{"compound": "MgSn₂O₃", "space_group": "#62", "system": "H in an interstitial position (Hᵢ), in the growth regime where the defect forms most readily", "method": "r2SCAN with HSE06 band edges", "defect formation enthalpy with the Fermi energy at midgap [eV]": 1.39}
{"compound": "Han blue (BaCuSi₄O₁₀)", "method": "r2SCAN+U", "magnitude of the Cu quadrupole coupling constant [MHz]": 42.5, "highest ν_NQR(Cu) [MHz]": 21.3, "Si-site V_zz [×10²¹ V/m²]": -3.08, "(V_xx − V_yy)/V_zz at the Si site": 0.23}
{"compound": "Cs2RbK3Br6", "space_group": "C2/m", "method": "r2SCAN+rVV10", "computed band gap [eV]": 4.88}
{"compound": "Ba2AuCu2", "space_group": "R-3m", "system": "on the lattice of Ba2RhCu2", "method": "HSE12", "DOS within ~0.2 eV of E_F [states/eV per atom]": 0.516}
{"compound": "Mg₂CdZn₂S₅", "space_group": "#119", "method": "B3PW91", "computed band gap [eV]": 3.78}
{"compound": "CoIn₃", "space_group": "#62", "method": "DFT (r2SCAN)", "ρλ along the worst axis [×10⁻¹⁶ Ω m²]": 28.6}
{"compound": "Pm3̄m ScAl₃ (110) on Ia3̄ La₂O₃ (110)", "method": "r2SCAN+rVV10 with HSE06 band edges", "remark": "this method failed a lab check: a barrier's change between two metals on one substrate", "electron Schottky barrier [eV]": 0.82, "hole Schottky barrier [eV]": 4.09}
{"compound": "cubic K₂LiAlF₆", "method": "DFT (r2SCAN)", "Frohlich constant for electrons": 4.14, "electron polaron binding energy E_p [meV]": 247, "m*_pol (electron) [m₀]": 1.5, "dimensionless Fröhlich hole–phonon coupling constant": 11.4, "average LO phonon energy [meV]": 56}
{"compound": "Au₈In₂Sn", "space_group": "#71", "method": "DFT (r2SCAN)", "unscreened plasma energy of the conduction electrons [eV]": 5.65, "lowest bare plasma energy over all polarisations [eV]": 5.11, "plasmonic quality factor −ε_1/ε_2 at 633 nm": 1.0, "absorptance averaged over the solar spectrum in the opaque limit [%]": 24, "visible transmittance T_vis at a film thickness of 10 nm [%]": 25, "width of the hyperbolic region [eV]": 0.00}
{"compound": "lanthanum dicarbide (LaC₂)", "space_group": "#15", "method": "DFT (PBEsol)", "DOS within ~0.2 eV of E_F [states/eV per atom]": 0.308, "Voigt–Reuss–Hill shear modulus [GPa]": 37.93, "Young's modulus (Voigt–Reuss–Hill average) [GPa]": 99.80, "ν_H": 0.315, "aggregate compressional wave velocity V_P [km/s]": 5.086, "polycrystalline transverse sound velocity [km/s]": 2.641}
{"compound": "Hf₂ZrCo₂", "space_group": "#127", "method": "DFT (r2SCAN)", "Hf 5d partial density of states at the Fermi level per eV per Hf atom": 0.88, "Zr 4d partial density of states at the Fermi level per eV per Zr atom": 1.32, "Co 3d partial density of states at the Fermi level per eV per Co atom": 0.73}
{"compound": "C₉H₅N₃", "space_group": "#14", "system": "O atom occupying a N lattice site (O_{N}), crystallographic site 4e, x/a = 0.27, y/b = 0.08, z/c = 0.11", "method": "hybrid DFT (HSE06)", "remark": "further charges may be stable", "(1+/0) level relative to the valence band maximum [eV]": 1.29, "(1+/0) level's depth below the conduction band minimum [eV]": 1.84}
{"compound": "Ir₃Al₄", "space_group": "#166", "system": "(0001) face, 20.2 Å thick", "method": "DFT (r2SCAN)", "workfunction [eV]": 4.57}
{"compound": "LaAlUO₆", "space_group": "#163", "method": "DFT (r2SCAN)", "La-site V_zz [×10²¹ V/m²]": -7.68, "(V_xx − V_yy)/V_zz at the La site": 0.00, "magnitude of the La quadrupole coupling constant [MHz]": 38.3, "highest ν_NQR(La) [MHz]": 8.20, "Al-site V_zz [×10²¹ V/m²]": -0.104, "(V_xx − V_yy)/V_zz at the Al site": 0.00}
{"compound": "La₅ZnTe₄", "space_group": "#87", "system": "(100) face, terminated by a half-occupied layer of LaZn, with LaTe beneath", "method": "r2SCAN+rVV10", "surface relaxation Δz of the outer La atoms (relative to the slab center, outward positive) [Å]": -0.21, "surface relaxation Δz of the outer Zn atoms (relative to the slab center, outward positive) [Å]": -0.19}
{"compound": "silver tellurate (Ag₂TeO₄)", "space_group": "#55", "method": "DFT (r2SCAN)", "K/G": 5.85, "v_l [km/s]": 4.15, "shear-wave speed c_s [km/s]": 1.55, "average speed of sound [km/s]": 1.76, "θ_D [K]": 220, "minimum lattice thermal conductivity [W m⁻¹ K⁻¹]": 0.71}
{"compound": "K₃AgCu₂Cl₈", "space_group": "#12", "method": "r2SCAN+U+rVV10", "hull distance [meV atom⁻¹]": 70, "density [g/cm3]": 2.87}
{"compound": "Ac₂GaAlO₆", "space_group": "#225", "method": "DFT (r2SCAN)", "electron band mass [m₀]": 0.46}
{"compound": "YTaPt2Sn2", "space_group": "Pmn21", "system": "119Sn Mössbauer spectrum", "method": "DFT (r2SCAN)", "site-averaged isomer shift δ_IS (CaSnO₃ or SnO₂ reference) [mm/s]": 1.53}
{"compound": "geikielite (magnesium titanate)", "space_group": "#148", "observed": "band gap 3.7 eV (geikielite)", "method": "GW (G0W0@r2SCAN)", "computed E_g (direct) [eV]": 5.93, "quasiparticle renormalization factor Z at the VBM": 0.75, "quasiparticle weight at the conduction band minimum": 0.75}
{"compound": "BaInF₅", "space_group": "#26", "method": "DFT (r2SCAN)", "computed band gap [eV]": 5.11}
{"compound": "Sr₂CuZn₂P₃", "space_group": "#194", "system": "electron carriers", "method": "r2SCAN + spin-orbit coupling", "remark": "The undoped crystal's own electrons and holes change the coefficient by 10 μV/K or more up to 10¹⁹ per cm³ at 600 K and up to 10²⁰ at 900 K, and the second set's often at heavier doping and lower temperature too. Those values, of which some even have their sign reversed, hang on the gap, and on giving electrons and holes the same relaxation time. r2SCAN usually makes a gap too narrow. HSE06 gives these bands a gap of 0.81 eV", "Seebeck coefficient (1e+18 cm⁻³ doping, 300 K) [μV/K]": -524, "Seebeck coefficient (1e+19 cm⁻³ doping, 300 K) [μV/K]": -330, "Seebeck coefficient (1e+20 cm⁻³ doping, 300 K) [μV/K]": -158, "Seebeck coefficient (1e+21 cm⁻³ doping, 300 K) [μV/K]": -64}
{"compound": "Ta₆VPd", "space_group": "#139", "method": "DFT (r2SCAN)", "compression modulus [GPa]": 199}
{"compound": "copper(I) telluride (Cu₂Te)", "space_group": "#12", "system": "neutral Cu vacancy (V_{Cu}) (11-fold site), supercell of 24 atoms, under tellurium-rich conditions", "method": "HSE06+D3(BJ)", "remark": "doubtful: it includes the strain energy of another functional's geometry", "defect formation energy [eV]": 0.43}